Simulation summary

Formula; Symmetry; System; Functional; Remark; Result; lab value
Cs2TeO3; P63, hexagonal; -; PBE; -; formation energy -1.5 eV/atom; -
Li2(NH3)CN2; P1, triclinic; -; r2SCAN+D4; -; net magnetic moment μ 0.0 μB/atom; -
B2 AlIr; -; -1.5% (001) biaxial strain, out-of-plane dimension fixed; PET-OMat-S (machine-learned potential); without LO-TO splitting; highest phonon wavenumber at q = 0 (without LO–TO splitting) 301 cm⁻¹; -
CdLi4P2; R3m, rhombohedral; -; r2SCAN+rVV10 with independent particles and r2SCAN+rVV10's gap, where absorption reaches 1 per μm; -; photon energy at which the absorption coefficient reaches 1 μm⁻¹ 1.58 eV; -
ThGe2; Cmcm; -; r2SCAN, from the optical spectrum; -; plasma frequency of the conduction electrons 3.41 eV; -
CuNaSe; P63/mmc, hexagonal; -; a learned potential, quasi-harmonic to first order, on a structure that the potential relaxed and DFT didn't; -; "direction-averaged linear CTE at 300 K (MLIP) 23.9 ppm/K; Grüneisen parameter γ at 300 K (MLIP) 1.22; MLIP-predicted isochoric thermal pressure coefficient at 300 K 2.47 MPa/K; axial thermal expansivity along a at T = 300 K using a machine-learned force field 11.4 ppm/K; α_b (300 K, MLIP) 11.4 ppm/K; axial thermal expansivity (1/c)(dc/dT) at 300 K from an ML potential 48.9 ppm/K"; -
Na3PO4; P-43n; -; r2SCAN; -; "calculated density 2.66 g cm⁻³; cohesive energy of the solid 4.57 eV/atom"; Na3PO4 (P-421c): cohesive energy 3550.7 kJ/mol (298 K)
Bi-IV; -; -1.5% (100) biaxial strain; PBEsol; doubtful; elastic strain energy 4.076 meV/atom; -
WGe2; I4/mmm, tetragonal; -; r2SCAN+rVV10; -; "calculated density 12.20 g cm⁻³; decomposition energy ΔE_d (compound minus competing phases) 87 meV/atom; cohesive energy of the solid 5.42 eV/atom; DOS(E_F) 0.19 per eV per atom"; density 12.1 g/cm³ (MoSi2 type, X-ray density, Ge-rich limit of homogeneity range, X-ray powder diffraction)
KBeP; P63/mmc; -; r2SCAN+rVV10; -; average volume per atom 21 Å³/atom; -
antifluorite Li2Se; Fm-3m, cubic; -; r2SCAN+SOC; -; hole effective mass m_h* harmonically averaged over directions 0.604 m_0; -
CoScH4; Cmcm, orthorhombic; -; r2SCAN; -; "calculated density 4.17 g cm⁻³; cohesive energy of the solid 3.44 eV/atom; DOS(E_F) 0.29 per eV per atom"; -
Rh2Si; P-62m, hexagonal; -; r2SCAN; -; "calculated density 9.62 g cm⁻³; decomposition energy ΔE_d (compound minus competing phases) 72 meV/atom; cohesive energy of the solid 5.86 eV/atom; DOS(E_F) 0.72 per eV per atom"; Rh2Si (α-Co2Si type, Pnma): density 9.9 g/cm³
V6SbTe; Pm-3; -; r2SCAN; -; "shear modulus μ 99 GPa; Young's modulus E 253 GPa"; -
CoFe4Hf; F-43m, cubic; -; r2SCAN; -; "calculated density 9.66 g cm⁻³; cohesive energy of the solid 5.02 eV/atom; DOS(E_F) 0.794 per eV per atom"; -
NH3; P63/mmc, hexagonal; -; r2SCAN+rVV10; -; calculated energy gap 3.2 eV; -
CuSe; F-43m; -; r2SCAN; -; calculated energy gap 0.0 eV; -
RhScGe; Pnma, orthorhombic; -; r2SCAN+rVV10; -; "calculated density 7.40 g cm⁻³; decomposition energy ΔE_d (compound minus competing phases) 5 meV/atom; cohesive energy of the solid 5.76 eV/atom; DOS(E_F) 0.34 per eV per atom"; -
CaK2SiTe4; I-42m, tetragonal; -; r2SCAN+rVV10; -; average volume per atom 34 Å³/atom; -
V2Cr3Li3S8; P-3m1, trigonal; transition: Curie; r2SCAN fit to orders, mean field; -; Curie temperature T_C in the mean-field approximation (energy-mapping method) 730 K; -
CrCoMgO4; Pnma, orthorhombic; -; r2SCAN; -; maximum spin magnetic moment on a single atom 2.860 Bohr magnetons; -
Fe2Mn3O2F8; P21, monoclinic; -; r2SCAN+U; -; "transport spin polarization for the optimal current direction 0.0 %; largest altermagnetic band splitting 0.00 eV; average AM spin splitting 0.000 eV; energy of the lowest non-altermagnetic order relative to the lowest altermagnetic order -4.3 meV per magnetic atom"; -
SnICl; Imma, orthorhombic; -; HSE06; -; calculated energy gap 1.6 eV; -
SnPt4RhP; P4/mmm, tetragonal; -; PBEsol with the coupling to phonons; -; Sommerfeld constant γ 2.68 mJ/(mol K²); -
PtNa2Se2; C2/m, monoclinic; -; r2SCAN+rVV10; -; "calculated density 5.87 g cm⁻³; decomposition energy ΔE_d (compound minus competing phases) -25 meV/atom; cohesive energy of the solid 3.70 eV/atom"; -
Ti3CaBa2O9; P-3m1, trigonal; -; r2SCAN+rVV10; -; hole effective mass m_h* harmonically averaged over directions 1.168 m_0; -
Co2MnV; Fm-3m, cubic; -; r2SCAN; -; net magnetic moment μ 1.5 μB/atom; -
LaMn2Pt3; P6/mmm; -; r2SCAN; -; "calculated density 12.45 g cm⁻³; decomposition energy ΔE_d (compound minus competing phases) 81 meV/atom; cohesive energy of the solid 5.42 eV/atom; DOS(E_F) 0.41 per eV per atom"; -
Zr2CN; P4/mmm, tetragonal; -; LDA; -; bulk elastic modulus 266 GPa; -
wurtzite AlSb; P63mc, hexagonal; -; HSE06@PBE; -; calculated minimum direct band gap 1.583 eV; AlSb (F-43m): smallest direct gap 2.27 eV (300 K)
Ga2AlN3; P3m1; +3% biaxial strain in the (0001) plane, other dimensions held; PBE; -; "hole effective mass m_h* harmonically averaged over directions 0.445 m_0; elastic strain energy 26.51 meV/atom; direction-averaged in-plane stress σ_ip (positive for tension) 12.05 GPa"; -
SrBaO2; P63/mmc, hexagonal; -; PBE; -; "calculated density 5.57 g cm⁻³; decomposition energy ΔE_d (compound minus competing phases) 18 meV/atom; cohesive energy of the solid 5.04 eV/atom"; -